Crystal; Symmetry; Case; Functional; Remark; Transition level above valence band (0/-1) [eV]; Transition level below conduction band (0/-1) [eV]
rhombohedral Ca3SiO5; R3m; Al on Si's site, site 3a at 0 0 0.66; r²SCAN with HSE06 band edges; "further charges may be stable; The perfect crystal gains by a distortion that a defect or a carrier set off in another calculation, so it is probably unstable at 0 K, and these numbers are for the undistorted form"; 1.41; 3.41